First-principles data

| Crystal | Symmetry | System | Method | Remark | Formation enthalpy [eV per atom] |
|---|---|---|---|---|---|
| Yb₇Au₃ | P6₃mc, #186 | - | r²SCAN | - | -0.65 |
| W₂VS₄Se₂ | P3m1, #156 | in the ferromagnetic phase | r2SCAN+D3(BJ) | doubtful: it includes the strain energy of another functional's geometry | -0.93 |
| CaZrPt₂Al | I4̄m2, #119 | - | PET-OMAD-S (machine-learned potential) | - | -0.92 |
| Sc4BAs2 | I4/mmm | - | optB88-vdW | - | -0.92 |